DFT results

* cubic PdSb2 (palladium antimonide) (No. 225): optB88-vdW volume of the conventional unit cell 293.2 Å³, number of atoms in the cell 12
* trigonal RuNiCuAl3 intermetallic (No. 156): MACE-MPA-0 (machine-learned potential) cell volume V (Z = 1) 77.66 Å³, volume per atom 12.94 Å³
* tetragonal CrRuFe2 intermetallic (No. 123): SevenNet-l3i5 (machine-learned potential) volume of the conventional unit cell 47.04 Å³, number of formula units Z 1
* Mo2C (Pnnm): r2SCAN+D3(BJ)+SOC cell volume V (Z = 2) 73.57 Å³, volume per atom 12.26 Å³